DFT results

Within DFT (r2SCAN), tetragonal Ti4Mn3Au intermetallic [P4/mmm, No. 123] is found to have a saturation magnetisation μ_0M_s of 0.16 T and a spin polarization P at the Fermi energy of -28 %.
Within r2SCAN+rVV10, orthorhombic Cs2CdGeTe4(0 0 1) surface [Fddd, No. 70] is found to have a surface ionization energy of 4.42 eV.
tetragonal BaC2 [I4/mmm] was studied in DFT (r2SCAN) (remark: has imaginary modes), where its frequency of the most unstable phonon mode equals -105 cm⁻¹ and its phonon cutoff frequency equals 1895 cm⁻¹.
tetragonal CuHgMnSnSe4 [I-4, No. 82] was studied in r2SCAN+rVV10, where its calculated band-gap energy equals 0.14 eV.
Within DFT (r2SCAN), orthorhombic GePS [P2221, No. 17] is found to have a mean atomic volume of 24.2 Å³ per atom.
Within DFT (r2SCAN), BaAl2GeS6 [P1] (at 600 K) is found to have a median phonon MFP for thermal transport of 3.6 nm, a median group velocity of heat-carrying phonons of 1.8 km/s and a median phonon scattering time for heat-carrying modes of 1.9 ps.
Within DFT-PBEsol, cubic ZnCo2Ga intermetallic [Fm-3m, No. 225] is found to have a softest optical mode frequency at q = 0 (negative if unstable) of 219.6 cm⁻¹.
Within DFT (r2SCAN), NbW [Cmmm] is found to have an unscreened plasma frequency of 8.13 eV, a Fermi velocity vF (rms) of 8.61 ×10⁵ m/s, a bulk resistivity × electron mean free path of 6.84 ×10⁻¹⁶ Ω m², a smallest intraband plasma frequency of 8.10 eV, a maximum plasma energy ħω_p of 8.18 eV and a ρ × λ (best axis) of 6.77 ×10⁻¹⁶ Ω m².
Within DFT (r2SCAN), alpha-SmB3O6 (300 K) is found to have a median phonon MFP for thermal transport of 7.7 nm, a median group velocity of heat-carrying phonons of 3.4 km/s and a median phonon scattering time for heat-carrying modes of 3.3 ps.
monoclinic Sc4FeRh intermetallic [C2/c, No. 15] was studied in DFT (r2SCAN), where its mean atomic volume equals 19.9 Å³ per atom.
Within DFT (r2SCAN), monoclinic calcium boride (Ca2B5) [C2/c, No. 15] is found to have a modulus of rigidity of 59.2 GPa, a modulus of elasticity in tension of 147 GPa, a Poisson ratio (ν) of 0.24, a mass per unit volume of 2.42 g/cc, a bulk modulus of 92.4 GPa and a universal anisotropy factor AU of 4.4.
Within DFT (r2SCAN), tetragonal nickel rhodium zinc nitride (Ni2RhZnN) [P4/mmm, No. 123] is found to have a shortest Ni–N bond length of 1.86 Å, a shortest Rh–N bond length of 2.02 Å and a shortest Rh–Zn bond length of 2.63 Å.